Computed values

With r2SCAN+U, we obtain for orthorhombic ZnNi4O6 [Cmcm] a g(E_F) of 0.23 per eV per atom.
Calculations on the neutral Bi vacancy in trigonal Y3As2Bi [P-3m1] (24-atom cell, from the pure elements) with WC (remark: doubtful: it includes the strain energy of another functional's geometry) yield a formation energy of 2.68 eV.
With r²SCAN, we obtain for orthorhombic Ca2Pd2ZnAl [Ibam] a width of the energy range where the principal components of Re ε differ in sign of 0.00 eV and a mean imaginary part of the interband dielectric function from 800 to 2500 nm of 38.
With r²SCAN, we obtain for monoclinic Ba3Ag2Ge2 [C2/m] a free-carrier plasma frequency of 2.33 eV, a square root of the mean-square Fermi velocity of 3.16 ×10⁵ m/s, a figure of merit ρ_0λ of 31.4 ×10⁻¹⁶ Ω m², a minimum plasma frequency of 1.15 eV, a maximum Drude plasma frequency of 2.96 eV and a product of bulk resistivity and mean free path (ρ_0λ) along the optimal axis of 21.2 ×10⁻¹⁶ Ω m².
With PET-OMat-S (machine-learned potential), we obtain for trigonal Nb3Mn5Co3Zn [P3m1] (remark: without LO-TO splitting) a top zone-centre optical mode of 345 cm⁻¹.
With r2SCAN+rVV10 with HSE06 band edges, we obtain for hexagonal SrCuSb [P63/mmc] a p-type Fermi-level pinning energy relative to the valence band maximum of -2.18 eV and a depth of the n-type pinning level below E_C of 0.33 eV.
With r²SCAN, we obtain for Ta2VRu [P4/mmm] a C11 of 407 GPa, a C12 of 170 GPa, a C13 of 155 GPa, a C33 of 397 GPa, a C44 of 103 GPa and a C66 of 103 GPa.
Calculations on triclinic Ir2Ga13 [P-1] with r²SCAN yield a mean atomic volume of 17.5 Å³/atom.
Calculations on monoclinic CsIn5S8 [C2/m] with r²SCAN yield a minimum indium–sulfur bond distance d_min of 2.48 Å and a minimum cesium–sulfur bond distance d_min of 3.52 Å.
With r2SCAN+rVV10, we obtain for monoclinic K2Ce3S6 [C2/m] a μ_0M of 0.071 T and a degree of spin polarisation at the Fermi energy of 100 %.
With r2SCAN+rVV10, we obtain for non-crystalline (Ta2O5)0.48(Al2O3)0.146(ZrO2)0.293(SiO2)0.081 (remark: a learned potential made the glass) an optical dielectric constant of 3.99 and a static dielectric constant ε_0 of 15.6.
With r2SCAN+rVV10, we obtain for hexagonal Dy (10-10) grown on trigonal La2O3 (01-11) (remark: this method failed a lab check: work of separation) a work of separation W_sep of 1.40 J/m2.
Calculations on BaSn2O2(OH)2 [P21/m] with r2SCAN+rVV10 yield an electron effective mass at 3° from the normal to the bc plane of 0.56 m0, an electron effective mass m_e* along the b direction of 0.97 m0 and an effective electron mass at 3° to the c direction of 1.1 m0.
Calculations on tetragonal FeIr6Zn [P4/mmm] with r²SCAN yield a free-carrier plasma frequency of 4.57 eV, a square root of the mean-square Fermi velocity of 3.72 ×10⁵ m/s, a figure of merit ρ_0λ of 10.2 ×10⁻¹⁶ Ω m², a minimum plasma frequency of 4.55 eV, a maximum Drude plasma frequency of 4.63 eV and a product of bulk resistivity and mean free path (ρ_0λ) along the optimal axis of 9.77 ×10⁻¹⁶ Ω m².
With SCAN+rVV10, we obtain for InGeTe3 [P-31m] a mean atomic volume of 31.9 Å³/atom.
With r2SCAN+rVV10, we obtain for the (010) surface of In4Te3Se [P2/c] (ending in In2Te2 over In2TeSe) an outward shift δz of outer In atoms with respect to mid-slab of 0.03 Å and an outward shift δz of outer Te atoms with respect to mid-slab of -0.08 Å.
Calculations on orthorhombic Ta3Rh5 [Cmmm] with GGA-PBEsol yield an incompressibility of 264 GPa.
With r²SCAN, we obtain for the neutral Ba vacancy in barium tetragermanate-type BaSi4O9 [P321] (Ba-rich) a formation energy before geometry optimization of 12.26 eV.
With optB86b-vdW, we obtain for Cs2SrZn2Se2S2 [C2/m] (remark: doubtful: it includes the strain energy of another functional's geometry) a ΔH_f of -1.34 eV atom⁻¹.
With GGA-PBEsol, we obtain for tetragonal W4PdSi5 [P4/mmm] an incompressibility of 227 GPa.
With HSE06+SOC, we obtain for conduction electrons in cubic Lu2Sn2O7 (lutetium stannate) [Fd-3m] a maximum PF/τ at 300 K of 2.4 ×10¹⁰ W/(m K² s), a maximum PF/τ at 600 K of 6.6 ×10¹⁰ W/(m K² s) and a maximum PF/τ at 900 K of 12 ×10¹⁰ W/(m K² s).
Calculations on Nb3SI6Br [P3m1] with HSE yield a computed min. direct gap of 1.22 eV, a computed band gap including spin-orbit coupling of 1.12 eV and a computed direct band gap with SOC of 1.12 eV.
Calculations on rhombohedral TlErS2 (0001) grown on tetragonal ScVO4 (100) with r2SCAN+rVV10 yield a work of separation W_sep of 0.20 J/m2, a shortest nearest-neighbor distance across the interface of 3.01 Å and an interface dipole of -0.78 eV.
With r2SCAN+rVV10, we obtain for cubic NiMnSb (110) grown on orthorhombic TiGe2 (111) a work of separation W_sep of 2.23 J/m2, a shortest nearest-neighbor distance across the interface of 2.30 Å and a work function difference (NiMnSb minus TiGe2) of 0.08 eV.